compound; symmetry; method; result
tetragonal AsCa₂Cl₃Eu; P4/mmm, No. 123; r2SCAN+rVV10; "site-projected magnetic moment of Eu 6.81 μB; site-projected magnetic moment of As -0.04 μB"
orthorhombic CmCr₂B₆; Immm, No. 71; r2SCAN meta-GGA; "local magnetic moment on Cm 6.52 μB; site-projected magnetic moment of Cr -0.43 μB"
C1b MnRhSb; -; r2SCAN meta-GGA; "site-projected magnetic moment of Mn 3.94 μB; site-projected magnetic moment of Rh -0.10 μB; site-projected magnetic moment of Sb -0.10 μB"
monoclinic Br₈Pb₂RbU; P2/m, No. 10; r2SCAN+U; site-projected magnetic moment of U 2.77 μB
tetragonal CGaTi₂Zr; P4/mmm, No. 123; r2SCAN meta-GGA; "site-projected magnetic moment of Zr 0.08 μB; site-projected magnetic moment of Ti 0.26 μB; site-projected magnetic moment of Ga -0.04 μB; site-projected magnetic moment of C -0.04 μB"
triclinic Ca₂Co₂B₂P₄O₁₆(OH)₂·4H₂O; P-1, No. 2; r2SCAN+U; site-projected magnetic moment of Co 2.62 μB
tetragonal CoSb₄SnTi₁₀; I422, No. 97; r2SCAN meta-GGA; site-projected magnetic moment of Co 1.57 μB
trigonal AgBr₆PuTl; P-31c, No. 163; r2SCAN+U; "site-projected magnetic moment of Pu 4.08 μB; site-projected magnetic moment of Br -0.04 μB"